First-principles data

[DFT-PBEsol] hcp Lu: volume of the unit cell = 54.91 Å³, number of atoms in the cell = 2
[PET-OMAD-S (machine-learned potential)] In3GaP2Sb2 (space group Cm): volume of the unit cell = 450.4 Å³, number of atoms in the cell = 16
[HSE06+D3] Ge3Te4 (space group R-3m): volume of the unit cell (hexagonal axes) = 533.8 Å³, number of atoms in the cell = 21
[MACE-MPA-0 (machine-learned potential)] B1 CeSb: volume of the unit cell (Z = 4) = 259.6 Å³
[SevenNet-l3i5 (machine-learned potential)] Hf3Ru (space group Immm): volume of the unit cell = 157.9 Å³, number of formula units Z = 2
[DFT (r2SCAN)] ZnBe3Se4 (zinc beryllium selenide) (space group P-43m): volume of the unit cell (8 atoms) = 148.3 Å³, volume per atom = 18.54 Å³
[r²SCANh] CaBe8Cd7Ge16P32 (space group I-4): volume of the unit cell (128 atoms) = 2555 Å³, volume per atom = 19.96 Å³
[r²SCAN+rVV10] NbTe2 (niobium telluride) (space group P63/mmc): volume of the unit cell (Z = 2) = 167.1 Å³
[DFT-PBEsol] La2C2N4IBr (space group Pm): volume of the unit cell (10 atoms) = 172.4 Å³
[PET-OMAD-S (machine-learned potential)] cubic Li3Bi (space group Fm-3m): volume of the unit cell = 294.1 Å³, number of formula units Z = 4
[r²SCAN+rVV10] MoGeBi (space group I4/mmm): volume of the unit cell (12 atoms) = 272.4 Å³
[DFT (r2SCAN)] Ba4BiAsO8 (space group Cmmm): volume of the unit cell = 468.6 Å³, number of formula units Z = 2, volume per atom = 16.74 Å³
[DFT (r2SCAN)] CoNiGeSi (space group Pm): volume of the unit cell (Z = 2) = 98.96 Å³
[DFT-PBEsol] Hf3Ta3In2 intermetallic (space group I4mm): volume of the unit cell (Z = 2) = 315.7 Å³, volume per atom = 19.73 Å³
[DFT (r2SCAN)] CaFeN2 (calcium iron nitride) (space group P21/c): volume of the unit cell (Z = 4) = 206.4 Å³
[r²SCAN+rVV10] Bi2PtO2Br4 (space group C2/m): volume of the unit cell = 412.7 Å³, number of atoms in the cell = 18